Computed values

## trigonal scandium vanadium oxide Sc4V2O9 (space group P-3c1)
HSE06 results
unit cell volume: 333.6 Å³
number of atoms in the cell: 30
volume per atom: 11.12 Å³

## trigonal ordered Cd0.5Zn0.5S (space group P3m1)
PET-OMat-S (machine-learned potential) results
unit-cell volume: 92.43 Å³
number of atoms in the cell: 4
volume per atom: 23.11 Å³

## monoclinic intermetallic Zr2WCrMo2 (space group C2/m)
TM results
cell volume: 208.5 Å³
number of formula units Z: 2

## D022 zirconium trialuminide
EAM (force field) results
unit cell volume (8 atoms): 148.1 Å³